Simulation summary

LaSc<sub>0.25</sub>In<sub>0.75</sub>O<sub>3</sub>/SrHf<sub>0.75</sub>Sn<sub>0.25</sub>O<sub>3</sub> interface, strained to SrHf<sub>0.75</sub>Sn<sub>0.25</sub>O<sub>3</sub> (001) | a dielectric-dependent hybrid + SOC | valence band offset of LaSc<sub>0.25</sub>In<sub>0.75</sub>O<sub>3</sub> with respect to SrHf<sub>0.75</sub>Sn<sub>0.25</sub>O<sub>3</sub>: 0.770 eV | calculated bandgap of LaSc<sub>0.25</sub>In<sub>0.75</sub>O<sub>3</sub>: 5.475 eV | calculated bandgap of SrHf<sub>0.75</sub>Sn<sub>0.25</sub>O<sub>3</sub>: 6.666 eV